Simulation summary

## NiU3O10 (P-1, #2)
HSE results
calculated min. direct gap: 3.41 eV
calculated band gap in the presence of spin-orbit coupling: 3.08 eV

## Ga3VO7 (R3m)
HSE results
calculated min. direct gap: 5.02 eV
calculated band gap in the presence of spin-orbit coupling: 4.99 eV